Crystal & Space group & Method & Unit-cell volume [Å³] & Number of atoms in the cell & Volume per atom [Å³] \\
\hline
Co4Ni4As3P & I4mm & r²SCAN+rVV10 & 282.3 & 24 & 11.76 \\